{"compound": "BeGeP2", "space_group": "I-42d", "system": "substitutional Sb on the Ge site (Sb_Ge), optimal growth conditions for forming the defect", "method": "r2SCAN with HSE06 band edges", "remark": "further charges may be stable", "formation energy at the VBM for charge state +1 [eV]": 0.43, "formation energy at the VBM for charge state 0 [eV]": 1.82}
{"compound": "MgS", "space_group": "F-43m", "system": "Sc on Mg's site, in the growth that favours it most", "method": "r2SCAN with HSE06 band edges", "remark": "further charges may be stable", "formation energy at the VBM for charge state +1 [eV]": -2.21}